DFT results

crystal; space group; functional; result; experimental value
Li3Fe3Te2O12; P1; r2SCAN+U; "density 4.97 g/cm³; energy above competing phases 23 meV/atom"; -
rhombohedral Fe₂KO₄; R3̄; r²SCAN; "density 3.44 g/cm³; cohesive energy 4.67 eV/atom; states at Fermi level 0.214 per eV per atom"; -
HfPdGe; F-43m; r²SCAN; "density 10.46 g/cm³; cohesive energy 5.56 eV/atom"; -
rhombohedral NbTiN₂; R3̄m; r²SCAN; "density 6.94 g/cm³; energy above competing phases 99 meV/atom; cohesive energy 6.71 eV/atom; states at Fermi level 0.41 per eV per atom"; -
tetragonal NiLaAsH; P4/nmm; r²SCAN; "density 7.01 g/cm³; energy above competing phases 68 meV/atom; cohesive energy 4.39 eV/atom; states at Fermi level 0.65 per eV per atom"; -
Sr3Pd3GeP2; P-62m; r²SCAN; "density 5.82 g/cm³; energy above competing phases 20 meV/atom; cohesive energy 4.14 eV/atom; states at Fermi level 0.44 per eV per atom"; -
trigonal MnMgRb₂H₆; P3̄m1; r²SCAN; "density 2.75 g/cm³; cohesive energy 2.30 eV/atom"; -
rhombohedral Bi₂Ca₃; R3̄c; r2SCAN+rVV10; "density 4.64 g/cm³; energy above competing phases 103 meV/atom; cohesive energy 3.30 eV/atom"; -
cubic CoMnGe; F4̄3m; r²SCAN; "density 7.28 g/cm³; energy above competing phases 178 meV/atom; cohesive energy 4.01 eV/atom; states at Fermi level 0.49 per eV per atom"; -
tetragonal BeLiAs; P4/nmm; r²SCAN; "density 3.49 g/cm³; energy above competing phases -121 meV/atom; cohesive energy 3.33 eV/atom"; density = 3.41 g/cm³ (ZrSiS type, single crystal)
tetragonal IrPaSi₃; I4mm; r²SCAN; "density 9.99 g/cm³; energy above competing phases 12 meV/atom; cohesive energy 6.18 eV/atom; states at Fermi level 0.58 per eV per atom"; -
L12 PbPt₃; -; GGA-PBEsol; "density 19.65 g/cm³; mean distance to the nearest neighbour 2.872 Å; lattice constant a 4.061 Å; mean distance from the Pt site to its 12 nearest neighbours 2.872 Å"; a = 4.04 Å (L1_2 (AuCu3 type))
BaFeRhAs2; I-4m2; r²SCAN; "density 6.91 g/cm³; energy above competing phases 37 meV/atom; cohesive energy 4.35 eV/atom; states at Fermi level 0.73 per eV per atom"; -
hexagonal Al₃GaNb₂Zr₃; P6₃/mcm; r²SCAN; "density 6.08 g/cm³; energy above competing phases 42 meV/atom; cohesive energy 5.32 eV/atom; states at Fermi level 0.68 per eV per atom"; -
orthorhombic Rh₂Te; Cmcm; r²SCAN; "density 8.65 g/cm³; cohesive energy 4.60 eV/atom; states at Fermi level 0.54 per eV per atom"; -
La2GeBr2; R-3m; rev-vdW-DF2; "density 5.11 g/cm³; energy above competing phases -1 meV/atom"; -